Calculated properties

Within r2SCAN meta-GGA, Ge4Rh4Sr3 in Immm, no. 71 is found to have an electrons per atom (filled shells, Rh 4d) of 8.6, a band centre from the Fermi level (filled shells, Rh 4d) of -2.40 eV, an electrons per atom (filled shells, Ge 4s) of 1.5, a band centre from the Fermi level (filled shells, Ge 4s) of -8.89 eV, an electrons per atom (filled shells, Ge 4p) of 3.0 and a band centre from the Fermi level (filled shells, Ge 4p) of -2.97 eV.

AgIn6Sc5 in Immm, no. 71 was studied in r2SCAN meta-GGA, where its electrons per atom (filled shells, In 5p) equals 2.4 and its band centre from the Fermi level (filled shells, In 5p) equals -2.64 eV.

As2Sr2Zn in Cmc21, no. 36 was studied in r2SCAN and r2SCAN+rVV10 (remark: signs depend on the cell's orientation), where its Pockels coefficient (r42) equals -0.88 pm/V, its Pockels coefficient (r13) equals 0.84 pm/V, its Pockels coefficient (r51) equals 0.58 pm/V, its Pockels coefficient (r33) equals 0.44 pm/V and its Pockels coefficient (r23) equals 0.35 pm/V.

In5Ga2Sn4 in P2/m was studied in r2SCAN meta-GGA, where its unscreened plasma energy of free electrons equals 6.66 eV, its least unscreened plasma energy over polarisations equals 5.79 eV, its lowest plasmon equals 12.15 eV, its plasmonic quality −ε1/ε2 at 633 nm equals 2.1, its sunlight absorbed by an opaque piece equals 11 % and its daylight through a 10 nm film equals 11 %.

the CoPaPb (1 0 0) surface in F-43m, no. 216 (ISPIN = 1) was studied in r2SCAN meta-GGA, where its work function equals 3.56 eV.

Within r2SCAN meta-GGA, N3WY in Pnma, no. 62 is found to have a computed band gap of 2.34 eV.

CuInSn in Ima2, no. 46 was studied in GGA-PBEsol, where its lowest optical phonon at the zone centre (negative if imaginary) equals 74.45 cm⁻¹.

Within DD-r2SCANH with spin-orbit coupling, InGaBr3 in P21/c is found to have a computed band gap of 4.37 eV.

Within HSE06 with spin–orbit coupling, holes in zavaritskite (BiOF) in P4/nmm is found to have a Seebeck coefficient at 300 K (doping 1e+18 per cm³) of 700 μV/K, a Seebeck coefficient at 300 K (doping 1e+19 per cm³) of 501 μV/K, a Seebeck coefficient at 300 K (doping 1e+20 per cm³) of 303 μV/K and a Seebeck coefficient at 300 K (doping 1e+21 per cm³) of 115 μV/K.

cubic indium phosphide (110) with a monoclinic Ga4GeO8(001) overlayer was studied in r2SCAN+rVV10, where its work of separation equals 0.736 J/m², its shortest distance across equals 1.66 Å and its interface dipole equals 0.783 eV.

Ca6Bi2NS in Fm-3m was studied in r2SCAN+rVV10, where its absorption of a small sphere in water (400 to 700 nm) equals 5.4 μm²/μm³ and its absorption of a small sphere in water (700 to 1350 nm) equals 13 μm²/μm³.

IrOSc3 in R-3c, no. 167 was studied in r2SCAN meta-GGA, where its lattice constant a equals 6.135 Å, its lattice constant c equals 14.90 Å, its density equals 7.037 g/cm³ and its mean distance to the nearest neighbour equals 2.290 Å.